Computed values

Cd4BeTe5 in I-4 by r2SCAN+SOC => undoped conductivity over relaxation time (900 K) 0.00087 ×10¹⁸ per Ω m s